formula; symmetry; method; cell volume per atom [Å³/atom]
MgGa2SnO6; Pna21; r2SCAN meta-GGA; 10.9
Cr5S4 (chromium sulfide); I4/m, #87; r2SCAN meta-GGA; 16.4